Calculated properties

compound  space group  system  functional  remark  effective mass of electrons [m₀]
NaAc2FeO6  Fm-3m  -  r²SCAN+rVV10  not the ground state  1.40
RbPr2CuS4  Cmcm  -  r²SCAN+rVV10  -  0.63
Ra2BiFeO6  Fm-3m  -  r²SCAN+U  -  0.21
HfSeH2  R-3m  sheet, 3 layers  TASK  -  0.69
Cs6H5I  C2/m  -  r²SCAN+rVV10  -  1.40
Tl3SO4F  P-43m  -  mBJ  -  0.38
marcasite FeS2  -  -1.2% uniaxial strain along [010]  DFT (r2SCAN)  -  1.57
MgHgO2  R-3m  -  DFT-PBEsol  doubtful  0.42
GdMg2MnH8  P-3m1  -  DFT (r2SCAN)  -  0.60
Tl3Pr2TmTe6  C2/m  -  r²SCAN+rVV10  -  0.68
WSBr4  P-1  -  HSE06+D3(BJ)  -  3.70
Li2InAlSe4  I-4  -  DFT (r2SCAN)  -  0.30